- triclinic C4H5O2N3 (P1): r2SCAN, with a core hole site-averaged oxygen 1s XPS binding energy calculated with a core hole 530.86 eV, site-to-site spread in O 1s binding energy (max − min) 0.08 eV